Formula	Symmetry	Case	Theory	Remark	Near-Fermi-level density of states (DOS, window half-width ≈ 0.4 eV) [states/eV per atom]
CV2	Pbcn	-	r2SCAN+rVV10	-	0.584
tetragonal PdAu12Ag3	No. 123	-	AM05	-	0.306
triclinic C12H8Br2AuN4	No. 2	-	MS-B86bl	doubtful: a missing or small moment may come from starting with too little spin, or none	0.104
orthorhombic Ca5Ge3H	No. 69	point defect Bi_{Ge} (9-fold site), 1 in 12	r2SCAN+SOC	-	0.430